Calculated properties

## Zr3TiC2Sn2 in P3m1, #156, +1.2% uniaxial strain along [11-20]
PBEsol+DMFT results
coefficient of the T-linear term in the electronic heat capacity: 9.952 mJ/(mol K²)